Calculated properties

Crystal  Space group  System  Functional  Remark  Specific surface energy [J m⁻²]
Zr5GeSb3  P63/mcm  (0001) surface, ending in half a plane of Zr2Ge over Zr3Sb3  DFT (r2SCAN)  -  1.38
TmAu₃(001) surface  No. 59  terminated by 2 Au over TmAu  DFT (r2SCAN)  -  1.03
NbMoPt₄(110) surface  No. 47  9.1 Å thin film  WC  doubtful: it includes the strain energy of another functional's geometry  2.41
TiV₄W(311) surface  No. 216  -  DFT (r2SCAN)  -  2.65
beta-BaCu₄S₃(010) surface  -  terminated by Ba over 2 S  DFT (r2SCAN)  -  0.51
CsAu2Cd2  I4/mmm  (105) surface  r²SCAN+rVV10  -  0.57
YReCo(101) surface  No. 74  -  DFT (r2SCAN)  -  1.76
La7ScTi8Sb8O48  P312  (10-11) surface  DFT (r2SCAN)  -  0.95
SrSeO3  Pnma  (100) surface, 12.5 Å film  hybrid DFT (HSE06)  -  0.25
Cs₂NaNi₃RhTe₆(0001) surface  No. 166  spin-unpolarized  DFT (r2SCAN)  -  0.26
Cu₂CdSiS₄(001) surface  No. 121  -  DFT (r2SCAN)  -  0.39
lead(IV) oxide(100) surface  No. 62  -  DFT (r2SCAN)  -  0.64